Calculated properties

* C10H6Te2 (space group P-1, No. 2), at 0.5 GPa: HSE12 calculated band gap 2.90 eV
* Mn2GaS4 (space group Fd-3m, No. 227): HSE06 calculated band gap 0.00 eV
* Sr2BiSbO4BrCl (space group Pm, No. 6), at 4 GPa: HSE12s calculated band gap 4.46 eV
* Ag2Zn3Al (space group C2/m, No. 12): r2SCAN calculated band gap 0.00 eV